Calculated properties

According to r2SCAN, Zr2TaTe6 [C2/m] has a cell volume V (18 atoms) of 558.5 Å³. At the PET-OMAD-S (machine-learned potential) level, RhIn2 [Fm-3m] shows a cell volume V of 249.3 Å³ and a number of formula units Z of 4. At the r2SCAN level, Np3Ir2Ga9 [Immm] shows a cell volume V (Z = 2) of 508.2 Å³. At the revTPSS level, ordered Si0.5Ge0.5 [R-3m] shows a cell volume V (hexagonal axes) of 258.4 Å³ and a number of atoms in the cell of 12. According to PBEsol, PdAg2Br6 [P-31m] has a cell volume V of 221.8 Å³, a number of formula units Z of 1 and a volume per atom of 24.64 Å³. According to r2SCAN, Sc2CuAgSe4 [Cm] has a cell volume V (16 atoms) of 356.5 Å³. According to BLYP+D3(BJ), CuHg2InSe4 [I-42m] has a cell volume V of 438.9 Å³ and a number of atoms in the cell of 16. According to PBEsol, BAlP2 [P-4m2] has a cell volume V (4 atoms) of 62.84 Å³. According to PBEsol, ordered Ni2Si0.5Ge0.5 [P-6m2] has a cell volume V of 66.07 Å³ and a number of atoms in the cell of 6. According to r2SCAN, BaMg6Ag4 [P-6m2] has a cell volume V (Z = 1) of 249.7 Å³. According to r2SCAN+U, CoGaVO4 [Imma] has a cell volume V (28 atoms) of 296.5 Å³ and a volume per atom of 10.59 Å³. According to PBEsol, ordered Sn0.5Ge0.5 [P63/mmc] has a cell volume V (4 atoms) of 94.89 Å³.